With GFN1-xTB (tight binding), we obtain for Si₅C₇ (Cm) a unit cell volume of 270.5 Å³ and a number of formula units Z of 2.
With PBEsol, we obtain for Ti15In6Bi2As (Fmmm) a unit cell volume (96 atoms) of 1707 Å³.
With PBE, we obtain for Gd₃NaN₂F₄ (P3̄m1) a unit cell volume (20 atoms) of 292.8 Å³.
With rev-vdW-DF2, we obtain for Pb2SeBr2 (R-3m) (remark: doubtful: it relaxed to a cell whose proportions differ from the given one's by over 8%) a unit cell volume (hexagonal axes) of 493.8 Å³ and a number of formula units Z of 3.
With r2SCAN, we obtain for Th₂AsPTe₂ (P4̄m2) a unit cell volume of 163.2 Å³, a number of atoms in the cell of 6 and a volume per atom of 27.21 Å³.
Calculations on KLi2SbS4 (I-42m) with PBEsol yield a unit cell volume (16 atoms) of 372.3 Å³ and a volume per atom of 23.27 Å³.
With rSCAN, we obtain for InGa3PSb3 (Amm2) a unit cell volume of 448.0 Å³, a number of atoms in the cell of 16 and a volume per atom of 28.00 Å³.
With PET-OMat-S (machine-learned potential), we obtain for silicon arsenide (SiAs) (I4mm) a unit cell volume (Z = 2) of 75.57 Å³ and a volume per atom of 18.89 Å³.
Calculations on RbSb₂O₈P (C2/c) with r2SCAN yield a unit cell volume (Z = 8) of 1343 Å³.
Calculations on beryllium chloride (BeCl₂) (Fm3̄m) with PBE+D3(BJ) yield a unit cell volume of 208.4 Å³ and a number of atoms in the cell of 12.
Calculations on ZrHfGe (P4/nmm) with BEEF-vdW yield a unit cell volume (Z = 2) of 119.6 Å³.
Calculations on Ir₂LuB₂N (I4/mmm) with r2SCAN-L yield a unit cell volume of 147.1 Å³ and a number of atoms in the cell of 12.